HSE06 predicts that IrV₃O₉ (space group C2/c) has a lattice contribution to the thermal conductivity at room temperature, maximum over all directions (Boltzmann transport, HSE06) of 1.81 W m⁻¹ K⁻¹.
HSE06 predicts that Be₂GeS₄ (space group I4̄2m) (temperature: 300, grain: 20) has a lattice contribution to the thermal conductivity at room temperature, maximum over all directions (Boltzmann transport, HSE06) of 33.49 W m⁻¹ K⁻¹, an average isotopically pure lattice thermal conductivity at room temperature (BTE, HSE06) of 28.47 W m⁻¹ K⁻¹, a fraction of the scattering of heat-carrying phonons arising from four-phonon (4ph) processes in an HSE06 Boltzmann transport calculation at room temperature of 3.0 %, a phonon mean-free-path at a normalised accumulated thermal conductivity of 0.5 at room temperature (Peierls–Boltzmann equation, HSE06) of 144.8 nm, a phonon thermal conductivity along a at room temperature from the BTE with HSE06 force constants of 22.89 W m⁻¹ K⁻¹ and a lattice thermal conductivity along the b axis at room temperature from the Boltzmann transport equation with HSE06 of 22.89 W m⁻¹ K⁻¹.
HSE06 gives ilmenite-type ZnSnO3 (space group R-3) a lattice contribution to the thermal conductivity at room temperature, maximum over all directions (Boltzmann transport, HSE06) of 7.18 W m⁻¹ K⁻¹.
HSE06 gives InGa₇O₁₂ (space group P1̄) a lattice contribution to the thermal conductivity at room temperature, maximum over all directions (Boltzmann transport, HSE06) of 13.05 W m⁻¹ K⁻¹.
HSE06 gives CuCr₂O₄ (space group I4₁/amd) (temperature: 300) (remark: without scattering by spins) a lattice contribution to the thermal conductivity at room temperature, maximum over all directions (Boltzmann transport, HSE06) of 7.66 W m⁻¹ K⁻¹, an average isotopically pure lattice thermal conductivity at room temperature (BTE, HSE06) of 7.16 W m⁻¹ K⁻¹, a phonon thermal conductivity along a at room temperature from the BTE with HSE06 force constants of 7.66 W m⁻¹ K⁻¹, a lattice thermal conductivity along the b axis at room temperature from the Boltzmann transport equation with HSE06 of 7.66 W m⁻¹ K⁻¹ and a c-axis lattice thermal conductivity at room temperature from the Boltzmann transport equation with HSE06 of 6.05 W m⁻¹ K⁻¹.
HSE06 predicts that AlGe (space group Pbca) (temperature: 300) (remark: k-mesh untested) has a lattice contribution to the thermal conductivity at room temperature, maximum over all directions (Boltzmann transport, HSE06) of 7.30 W m⁻¹ K⁻¹, an average isotopically pure lattice thermal conductivity at room temperature (BTE, HSE06) of 6.57 W m⁻¹ K⁻¹, a phonon thermal conductivity along a at room temperature from the BTE with HSE06 force constants of 7.30 W m⁻¹ K⁻¹, a lattice thermal conductivity along the b axis at room temperature from the Boltzmann transport equation with HSE06 of 6.90 W m⁻¹ K⁻¹ and a c-axis lattice thermal conductivity at room temperature from the Boltzmann transport equation with HSE06 of 5.15 W m⁻¹ K⁻¹.
HSE06 gives Y₂O₂S (space group Immm) a lattice contribution to the thermal conductivity at room temperature, maximum over all directions (Boltzmann transport, HSE06) of 14.43 W m⁻¹ K⁻¹.
HSE06 gives calciotantite (CaTa₄O₁₁) a lattice contribution to the thermal conductivity at room temperature, maximum over all directions (Boltzmann transport, HSE06) of 3.20 W m⁻¹ K⁻¹.